compound & space group & case & functional & result \\
\hline
Pb$_{3}$SnO$_{6}$ & R$\bar{3}$ & (11$\bar{2}$0)-oriented surface, 11.9 Å slab & HSE06 hybrid DFT & computed band gap 1.93 eV \\
AgHg$_{2}$I & R3m & - & r2SCAN+rVV10 & mean Bader charge (Ag) 0.30 e; mean Bader charge (Hg) 0.02 e; mean Bader charge (I) -0.35 e \\
Cu$_{2}$P$_{7}$ & C2/m & - & HSE06 hybrid DFT & computed least direct gap 1.28 eV; computed band gap with spin-orbit coupling 1.27 eV \\
Te$_{2}$SO$_{7}$ & Pmn2$_{1}$ & substitutional Tb on the Te site, growth conditions giving the lowest defect formation energy & r2SCAN+rVV10 with HSE06 band edges & formation energy with Fermi level at valence band top (charge -1) 3.05 eV \\
Ca$_{3}$Al$_{3}$N$_{5}$ & P$\bar{1}$ & (100)-oriented surface & band alignment in G0W0 (on r2SCAN's bands) & surface ionisation energy by G0W0 4.94 eV; surface electron affinity by G0W0 0.59 eV \\
Ca$_{2}$Mo$_{3}$O$_{8}$ & P$\bar{1}$ & - & r2SCAN+U & other spins edge below the valence band top 0.19 eV; other spins edge above the conduction band bottom 0.05 eV \\
NbAu$_{2}$ & P6/mmm & substitutional Cd on the Nb site, substituted fraction x = 1/9 & optB88-vdW & density of states within about 0.4 eV of the Fermi level 0.422 states/eV per atom \\
Fe$_{5}$O$_{4}$F$_{8}$ & Cmmm & - & r2SCAN+U & mean electron mass 1.70 m_e \\